Q: What does DFT (r2SCAN) give for Ba₂NO₃Ta [Cmc2₁]?
A: The unit cell volume (Z = 4) is 456.7 Å³ and the volume per atom is 16.31 Å³.

Q: What does DFT (LDA) give for Heusler Au₂InY?
A: The unit cell volume is 316.0 Å³ and the number of formula units Z is 4.